First-principles data

MgTaIr2 (P4/mmm, #123) was studied in vdW-DF, where its cell volume V equals 65.81 Å³ and its number of formula units Z equals 1.
Si2CGe (P-4m2) was studied in LDA, where its cell volume V (4 atoms) equals 59.05 Å³.